First-principles data

Calculations on HfCuIn (P63mc) with DFT (PBEsol) yield a volume of 18.1 Å³/atom. With rev-vdW-DF2, we obtain for CaS2C2O6H6 (R-3) (on the lattice of CaS2C2O6F6) an electron effective mass m* of 0.92 m_e. Calculations on trigonal V6C5 with DFT (r2SCAN) yield a 3d-projected local density of states at the Fermi level per eV per vanadium atom of 0.88 and a 2p-projected local density of states at the Fermi level per eV per carbon atom of 0.054. With r2SCAN+rVV10, we obtain for Y4Sb2PS (P2/m) a real permittivity ε′ at 633 nm of 7.2 and an ε″(633 nm) of 8.3. With r2SCAN + spin-orbit coupling, we obtain for HgCd2Te2Se (Cmc21) (remark: The undoped crystal's own electrons and holes change the coefficient by 10 μV/K or more up to 10¹⁸ per cm³ at 600 K and up to 10¹⁹ at 900 K, and the second set's often at heavier doping and lower temperature too. Those values, of which some even have their sign reversed, hang on the gap, and on giving electrons and holes the same relaxation time. r2SCAN usually makes a gap too narrow. HSE06 gives these bands a gap of 0.78 eV) a σc/τ (undoped, 300 K) of 0.00026 ×10¹⁸ per Ω m s, a σc/τ (undoped, 600 K) of 0.051 ×10¹⁸ per Ω m s and a σc/τ (undoped, 900 K) of 0.35 ×10¹⁸ per Ω m s. Calculations on Ca2BiAs (P4/mmm) with r2SCAN+rVV10 yield an unscreened plasma energy of the conduction electrons of 6.20 eV, an unscreened plasma energy (minimum over polarisation directions) of 2.22 eV, a lowest plasmon frequency of 14.19 eV, a −ε′/ε″ (633 nm) of 0.55 and a solar absorptance αs (opaque) of 37 %. Calculations on Zr4Pt2N (Fd-3m) with DFT (r2SCAN) yield a shear modulus of 77 GPa and a Young's modulus (Y) of 203 GPa. Calculations on a (10-10)-oriented surface of hexagonal Laves phase ZrV2 (terminated by Zr2V over 2 V) with DFT (r2SCAN) yield an E_vac − EF of 3.73 eV.